First-principles data

Formula & Symmetry & Functional & Result \\
\hline
ordered ScP$_{0.5}$Sb$_{0.5}$ & P4/mmm & r2SCAN & volume 22.3 Å3/atom \\
KClO$_2$ & Cmcm & AFQMC on the volume (against r²SCAN) & volume correction ΔV/V from AFQMC -1.0 % \\
BaZrSe$_3$ & Pnma & r²SCAN + SOC & valence-band spin splitting Δ$_v$ 0.00 meV; VB spin-splitting coefficient α 0.00 eV Å; conduction-electron spin splitting 0.00 meV; coefficient α of the linear-in-k spin splitting in the conduction band 0.00 eV Å \\
Na$_2$MgUSe$_4$ & P2/m & r²SCAN+rVV10 & calculated smallest direct gap 0.60 eV \\